Crystal & Space group & System & Method & Remark & Highest stable charge [e] \\
\hline
alpha-Al$_{2}$O$_{3}$ & R$\bar{3}$c & pair made of a germanium substitutional on aluminum and a germanium substitutional on aluminum & HSE & shallow levels aren't counted & 2 \\